DFT results

CV2 (P-3m1) / HISS / unit-cell volume (3 atoms) 30.90 Å³ / volume per atom 10.30 Å³
Au4ZnSc (Cmmm) / DFT (PBEsol) / volume of the conventional unit cell (12 atoms) 203.9 Å³
NiMoGe4 (R-3m) / PET-OMat-S (machine-learned potential) / unit-cell volume (hexagonal axes, Z = 3) 302.3 Å³ / volume per atom 16.79 Å³
P8Te9 (R-3m) / r2SCAN+D3(BJ) / unit cell volume (hexagonal axes) 1230 Å³ / number of formula units Z 3
RuSi (ruthenium monosilicide) (R-3m) / DFT (PBEsol) / unit cell volume (hexagonal axes, 6 atoms) 73.94 Å³
Zr3Nb3Ir2 (R32) / DFT (PBEsol) / unit-cell volume (hexagonal axes) 428.2 Å³ / number of formula units Z 3
monoclinic copper germanium sulfide / rev-vdW-DF2 / conventional cell volume 446.4 Å³ / number of atoms in the cell 24
Sn2Ga2Co3 (C2/m) / r2SCAN meta-GGA / cell volume V 209.1 Å³ / number of atoms in the cell 14 / volume per atom 14.94 Å³
Ga3AlN2As2 (P3m1) / HSE06 hybrid DFT / volume of the conventional unit cell 133.4 Å³ / number of formula units Z 1
Al2InP2As (Imm2) / PET-MAD-S 1.6 (machine-learned potential) / unit cell volume 275.3 Å³ / number of atoms in the cell 12
CaSbO2I (P2_1/m) / r2SCAN meta-GGA / conventional cell volume 222.3 Å³ / number of atoms in the cell 10 / volume per atom 22.23 Å³
Al6O (R-3m) / MACE-MPA-0 (machine-learned potential) / unit cell volume (hexagonal axes, 42 atoms) 909.7 Å³
V2CaCs6O8Te (P-3m1) / r2SCAN meta-GGA / unit cell volume 518.0 Å³ / number of atoms in the cell 18
Ba4PtSI2 (P2/m) / r2SCAN meta-GGA / cell volume V 314.6 Å³ / number of atoms in the cell 8
EuAuHg2 (Cmcm) / r2SCAN meta-GGA / volume of the conventional unit cell 392.3 Å³ / number of formula units Z 4
As4Te4ICl3 (R3m) / r2SCAN+rVV10 / cell volume V (hexagonal axes) 1035 Å³ / number of formula units Z 3
NiS (nickel(II) sulfide) (P4_2/mmc) / r2SCAN meta-GGA / cell volume V 62.48 Å³ / number of formula units Z 2
GaInPAs (P3m1) / DFT (PBEsol) / unit-cell volume 96.06 Å³ / number of formula units Z 1
ZrTiO4 (zirconium titanate) (Pmc2_1) / DFT (PBEsol) / volume of the unit cell 153.9 Å³ / number of atoms in the cell 12 / volume per atom 12.83 Å³
In2YKI5Cl (P1) / BEEF-vdW / conventional cell volume (10 atoms) 472.3 Å³
InLiO (P-42m) / r2SCAN meta-GGA / unit-cell volume 197.4 Å³ / number of formula units Z 4
Cu7Rh (Fm-3m) / DFT (PBEsol) / unit cell volume (32 atoms) 374.8 Å³
Cs2H2SSe (P-1) / PET-OMat-S (machine-learned potential) / cell volume 409.7 Å³ / number of atoms in the cell 12
Zn5S4Se (Cm) / PET-OMAD-S (machine-learned potential) / unit cell volume 396.2 Å³ / number of formula units Z 2
HfPo (P6_3/mmc) / DFT (PBEsol) / cell volume (Z = 2) 98.40 Å³
Al3IrNb2 (P6_3/mmc) / DFT (PBEsol) / unit cell volume 183.1 Å³ / number of atoms in the cell 12
cadmium dolomite (CdMgC2O6) / BLYP / cell volume V (hexagonal axes, 30 atoms) 330.3 Å³
CuPtLa2C (P4/mmm) / SevenNet-0 (machine-learned potential) / volume of the unit cell (Z = 1) 113.3 Å³
ε-manganese / DFT (PBEsol) / cell volume (2 atoms) 20.63 Å³ / volume per atom 10.31 Å³
InAuZn2Te4 (Pc) / r2SCAN+rVV10 / volume of the unit cell 484.3 Å³ / number of atoms in the cell 16
Sb4Se3SI4 (Pm) / SevenNet-0+D3(BJ) (machine-learned potential) / volume of the unit cell (12 atoms) 367.4 Å³
HgAuBi2As2 (Pm) / AM05 / unit cell volume 145.4 Å³ / number of formula units Z 1